O1 Pt1 Zr3 (No. 63) was studied in r²SCAN, where its Zr 4d PDOS at E_F (states/eV/Zr atom) equals 0.66, its Pt 5d PDOS at E_F (states/eV/Pt atom) equals 0.22 and its O 2p PDOS at E_F (states/eV/O atom) equals 0.041. Within r²SCAN, Au1 Pd1 Sn6 (No. 12) is found to have a Pd 4d PDOS at E_F (states/eV/Pd atom) of 0.098, an Au 5d PDOS at E_F (states/eV/Au atom) of 0.050, a Sn 5s PDOS at E_F (states/eV/Sn atom) of 0.053 and a Sn 5p PDOS at E_F (states/eV/Sn atom) of 0.57. Within r²SCAN, Nd1 Pd1 Tl1 (No. 189) is found to have a Nd 5d PDOS at E_F (states/eV/Nd atom) of 0.96, a Pd 4d PDOS at E_F (states/eV/Pd atom) of 0.21, a Tl 6s PDOS at E_F (states/eV/Tl atom) of 0.038 and a Tl 6p PDOS at E_F (states/eV/Tl atom) of 0.85. Na2 O6 Os1 Y1 (No. 14) was studied in r²SCAN, where its Y 4d PDOS at E_F (states/eV/Y atom) equals 0.22, its Os 5d PDOS at E_F (states/eV/Os atom) equals 1.50 and its O 2p PDOS at E_F (states/eV/O atom) equals 0.23. B1 Mn1 Nb1 (No. 51) was studied in r²SCAN, where its Nb 4d PDOS at E_F (states/eV/Nb atom) equals 0.51, its Mn 3d PDOS at E_F (states/eV/Mn atom) equals 0.91 and its B 2p PDOS at E_F (states/eV/B atom) equals 0.11. As1 Ni8 Zn2 (No. 71) was studied in r²SCAN, where its Ni 3d PDOS at E_F (states/eV/Ni atom) equals 0.89, its Zn 3d PDOS at E_F (states/eV/Zn atom) equals 0.015, its As 4s PDOS at E_F (states/eV/As atom) equals 0.027 and its As 4p PDOS at E_F (states/eV/As atom) equals 0.28. MgAg14In (Amm2) was studied in r²SCAN, where its Ag 4d PDOS at E_F (states/eV/Ag atom) equals 0.046, its In 5s PDOS at E_F (states/eV/In atom) equals 0.13 and its In 5p PDOS at E_F (states/eV/In atom) equals 0.64. Ag1 In6 Sr2 (No. 164) was studied in r²SCAN, where its Sr 4d PDOS at E_F (states/eV/Sr atom) equals 0.47, its Ag 4d PDOS at E_F (states/eV/Ag atom) equals 0.080, its In 5s PDOS at E_F (states/eV/In atom) equals 0.075 and its In 5p PDOS at E_F (states/eV/In atom) equals 0.38. Pt4 Sn1 Sr2 Zn3 (No. 115) was studied in r²SCAN, where its Sr 4d PDOS at E_F (states/eV/Sr atom) equals 0.31, its Pt 5d PDOS at E_F (states/eV/Pt atom) equals 0.19, its Zn 3d PDOS at E_F (states/eV/Zn atom) equals 0.008, its Sn 5s PDOS at E_F (states/eV/Sn atom) equals 0.058 and its Sn 5p PDOS at E_F (states/eV/Sn atom) equals 0.63. Within r²SCAN, Ce1 Cr6 S8 (No. 148) is found to have a Ce 5d PDOS at E_F (states/eV/Ce atom) of 0.058, a Ce 4f PDOS at E_F (states/eV/Ce atom) of 0.093, a Cr 3d PDOS at E_F (states/eV/Cr atom) of 0.34 and a S 3p PDOS at E_F (states/eV/S atom) of 0.072. Within r²SCAN, Cu4Al (I4/m) is found to have a Cu 3d PDOS at E_F (states/eV/Cu atom) of 0.087 and an Al 3p PDOS at E_F (states/eV/Al atom) of 0.40. Within r²SCAN, Ag3 Ga6 Mg1 (No. 36) is found to have an Ag 4d PDOS at E_F (states/eV/Ag atom) of 0.060, a Ga 4s PDOS at E_F (states/eV/Ga atom) of 0.092 and a Ga 4p PDOS at E_F (states/eV/Ga atom) of 0.34.